First-principles data

compound, space group, method, remark, result
tetragonal Br4 Mn1 Rb2, I4/mmm, DFT-LDA, not the ground state, magnetic moment per formula unit 5.00 μB
hexagonal Al5 Ti1, P6_322, r²SCAN, -, net magnetic moment per f.u. 1.41 μB